Zr₂TaZn₆ intermetallic (space group P6/mmm, no. 191) by DFT (r2SCAN) -> bulk resistivity times mean free path along the axis where the product is largest 19.4 ×10⁻¹⁶ Ω m²
CoNiPt4 (space group P4/mmm) by DFT (r2SCAN) -> bulk resistivity times mean free path along the axis where the product is largest 10.6 ×10⁻¹⁶ Ω m², spin polarization P of the electric current 32 %
ThPtAl4Ge2 (space group R-3m) by DFT (r2SCAN) -> bulk resistivity times mean free path along the axis where the product is largest 65.7 ×10⁻¹⁶ Ω m²
Y₄Mg₃Mn₂ intermetallic (space group P2/m, no. 10) by DFT (r2SCAN) -> bulk resistivity times mean free path along the axis where the product is largest 53.5 ×10⁻¹⁶ Ω m²
zirconium cobalt silicide Zr₂CoSi (space group Pmc2₁, no. 26) by DFT (r2SCAN) -> bulk resistivity times mean free path along the axis where the product is largest 37.9 ×10⁻¹⁶ Ω m²
Co₂NiRh intermetallic (space group Pmma, no. 51) by DFT (r2SCAN) -> bulk resistivity times mean free path along the axis where the product is largest 8.00 ×10⁻¹⁶ Ω m², spin polarization P of the electric current 34 %
AgGa₃Al₃ intermetallic (space group P1̄, no. 2) by DFT (r2SCAN) -> bulk resistivity times mean free path along the axis where the product is largest 9.89 ×10⁻¹⁶ Ω m²
Y3PdZn8 (space group R3m) by DFT (r2SCAN) -> bulk resistivity times mean free path along the axis where the product is largest 22.9 ×10⁻¹⁶ Ω m²